Simulation summary

Ge₂Bi₂S₅ (P-3m1) was studied in TPSS (remark: doubtful: it includes the strain energy of another functional's geometry), where its energy of formation equals -0.31 eV/atom.